{"formula": "L10 PtNi", "sg": "#123", "xc": "MEAM (force field)", "unit-cell volume [Å³]": 25.99, "number of formula units Z": 1}
{"formula": "tetragonal Al5Ir", "sg": "#140", "xc": "DFT-PBE", "unit cell volume (Z = 4) [Å³]": 404.6}
{"formula": "cubic ZrSr6O8", "sg": "#225", "xc": "DFT-PBEsol", "volume of the conventional unit cell (60 atoms) [Å³]": 1028}
{"formula": "tetragonal Cu5Pt4", "sg": "#139", "xc": "DFT (r2SCAN)", "unit-cell volume [Å³]": 241.0, "number of formula units Z": 2}
{"formula": "orthorhombic YBaTeSeH", "sg": "#47", "xc": "SG4", "unit cell volume (5 atoms) [Å³]": 139.4, "volume per atom [Å³]": 27.89}
{"formula": "GeMn2O4", "sg": "Fd-3m", "xc": "DFT-PBE", "remark": "not the ground state", "unit cell volume [Å³]": 643.1, "number of atoms in the cell": 56}
{"formula": "tetragonal TaTi4N5", "sg": "#87", "xc": "DFT (r2SCAN)", "cell volume (Z = 2) [Å³]": 194.6}
{"formula": "monoclinic Al2ScN3", "sg": "#8", "xc": "SevenNet-0 (machine-learned potential)", "unit-cell volume [Å³]": 285.1, "number of atoms in the cell": 24}